Task: estimate the RPBE result for the (100) cubic CaPdTe surface (space group F-43m).
Answer: adsorption energy of H by RPBE 0.59 eV

Q: What does RPBE give for the (111) cubic SmTl3 surface (space group Pm-3m)?
A: The adsorption energy of H by RPBE is 0.10 eV, the adsorption energy of OH by RPBE is -1.10 eV and the adsorption energy of H less that of OH by RPBE is 1.20 eV.

Task: estimate the RPBE result for the (11-20) surface of MgPd3TlSb (space group P3m1).
Answer: adsorption energy of H by RPBE -0.04 eV, adsorption energy of OH by RPBE -0.28 eV and adsorption energy of H less that of OH by RPBE 0.23 eV

Task: estimate the RPBE result for the (010) orthorhombic AuCaSn surface (space group Imm2) (slab: large).
Answer: adsorption energy of H by RPBE -0.269 eV

Task: estimate the RPBE result for the (0001) rhombohedral AuK2Zn surface (space group R3m).
Answer: adsorption energy of H by RPBE 0.147 eV, adsorption energy of CO by RPBE -0.17 eV and adsorption energy of H less that of CO by RPBE 0.31 eV

Q: What does RPBE give for the (0001) trigonal Cu2Ir9Pt12Zn4 surface (space group P-31m) (slab: large)?
A: The adsorption energy of H by RPBE is -0.02 eV, the adsorption energy of OOH by RPBE is 4.60 eV and the adsorption energy of H less that of OOH by RPBE is -4.62 eV.